[PET-OMat-S+D3(BJ) (machine-learned potential)] In4PAsSb2 (Pm): cell volume (8 atoms) = 247.0 Å³
[r2SCAN] Nb2RhB2 (P4/mnc): cell volume (20 atoms) = 238.0 Å³
[PBEsol] Al8C2S7O (Cm): cell volume (Z = 2) = 660.3 Å³, volume per atom = 18.34 Å³
[r2SCAN] Sc2FeGa8 (P4/mmm): unit cell volume (11 atoms) = 180.3 Å³, volume per atom = 16.39 Å³
[SevenNet-l3i5 (machine-learned potential)] InAlAsSb (R3m): unit cell volume (hexagonal axes) = 359.4 Å³, number of formula units Z = 3, volume per atom = 29.95 Å³
[RPBE] vacancy-ordered double perovskite Rb2SnBr6: unit cell volume (Z = 4) = 1528 Å³, volume per atom = 42.45 Å³
[vdW-DF3-opt1] TaPtSi (Pnma): volume of the conventional unit cell (Z = 4) = 180.9 Å³
[HSE06] PbCO3 (Pmmn): cell volume (Z = 2) = 130.4 Å³
[MACE-MPA-0 (machine-learned potential)] V2SnO6 (C2/c): unit cell volume = 428.7 Å³, number of formula units Z = 4
[HSE06+D3] Re2STe3 (P-1): conventional cell volume = 281.8 Å³, number of formula units Z = 2
[r2SCAN] CuAl2Si2O7F2 (Pnma): cell volume V = 593.0 Å³, number of formula units Z = 4
[r2SCAN+rVV10] Ag3CuF6 (P-1): volume of the unit cell = 129.9 Å³, number of atoms in the cell = 10
[LDA] ZnSnN2 (P-6m2): unit cell volume (4 atoms) = 56.79 Å³, volume per atom = 14.20 Å³
[HSE06] Ta2NbW3 (R-3m): volume of the unit cell (hexagonal axes, Z = 3) = 315.0 Å³
[HSE06] NiGe2O5 (P-1): unit cell volume (Z = 8) = 669.4 Å³, volume per atom = 10.46 Å³
[r2SCAN] Hf2As (Pnnm): unit cell volume = 703.4 Å³, number of formula units Z = 12, volume per atom = 19.54 Å³